Simulation summary

At the PBE+D4 level, tetragonal LiOH [#129] shows a unit cell volume of 52.88 Å³ and a number of formula units Z of 2.
At the PET-MAD-S 1.6 (machine-learned potential) level, 3C-SiC [F-43m] shows a unit cell volume of 82.78 Å³ and a number of atoms in the cell of 8.
According to DFT (PBEsol), rhombohedral YZnAsO [#166] has a unit cell volume (hexagonal axes) of 407.6 Å³ and a number of formula units Z of 6.
At the PET-OMAD-S (machine-learned potential) level, hexagonal Si₃As₄ [#176] shows a unit cell volume of 342.9 Å³ and a number of formula units Z of 2.
At the DFT (r2SCAN) level, trigonal Be [#164] shows a unit cell volume (5 atoms) of 39.40 Å³ and a volume per atom of 7.880 Å³.
According to DFT (LDA), NiO [Fm-3m] (remark: not the ground state; doubtful) has a unit cell volume (Z = 4) of 66.28 Å³.
According to MACE-MPA-0 (machine-learned potential), trigonal Rh₂Al₃ [#164] has a unit cell volume of 78.62 Å³, a number of formula units Z of 1 and a volume per atom of 15.72 Å³.
At the hybrid DFT (HSE06) level, tetragonal AlMo [#141] shows a unit cell volume (8 atoms) of 117.8 Å³.
At the DFT (PBEsol) level, NbRh2Pt [P4/mmm] shows a unit cell volume (4 atoms) of 58.30 Å³.
At the GAM level, orthorhombic Ra₂PdO₃ [#71] shows a unit cell volume (Z = 2) of 241.3 Å³ and a volume per atom of 20.10 Å³.
According to DFT (r2SCAN), orthorhombic VTi₃C₄ [#65] has a unit cell volume of 156.6 Å³ and a number of atoms in the cell of 16.
At the DFT (r2SCAN) level, Al5AsSb4 [R3m] shows a unit cell volume (hexagonal axes) of 845.5 Å³, a number of formula units Z of 3 and a volume per atom of 28.18 Å³.
At the MACE-MPA-0 (machine-learned potential) level, orthorhombic MgBeZn₂Se₄ [#39] shows a unit cell volume (32 atoms) of 730.5 Å³ and a volume per atom of 22.83 Å³.
At the SevenNet-0 (machine-learned potential) level, Mn2FeHf3Sb6 [P-31m] shows a unit cell volume (Z = 1) of 269.1 Å³ and a volume per atom of 22.43 Å³.
According to DFT (PBEsol), tetragonal Zr₈Pt₂In₃Ga₃ [#139] has a unit cell volume of 614.5 Å³, a number of formula units Z of 2 and a volume per atom of 19.20 Å³.
At the PET-OMAD-S (machine-learned potential) level, orthorhombic InAuSb₂ [#65] shows a unit cell volume (8 atoms) of 205.6 Å³ and a volume per atom of 25.70 Å³.